Computed values

We ran hybrid DFT (HSE06) on C_Si in melt-quenched amorphous La2Si2O7 (remark: this method failed its lab check; a learned potential made the glass; the carrier often lies away from the defect) and found that its site-to-site standard deviation of the ε(+1/0) transition level relative to the valence band maximum is 0.37 eV. When Zn_Al in melt-quenched amorphous Al2HfO5 is calculated with hybrid DFT (HSE06) (remark: this method failed its lab check; a learned potential made the glass), the site-to-site standard deviation of the ε(0/-1) transition level relative to the valence band maximum is 0.14 eV.